DFT results

ZnNiFe₄O₈ [R3m, No. 160] was studied in r2SCAN+U, where its formation energy relative to the convex hull equals 61 meV atom⁻¹ and its crystal density equals 5.23 g/cm^3. Experimentally, Zn0.5Ni0.5Fe2O4 (alloy, spinel, Fd-3m) has a density of 5.35 g/cm³ (ceramic, 298 K, X-ray density, X-ray diffraction).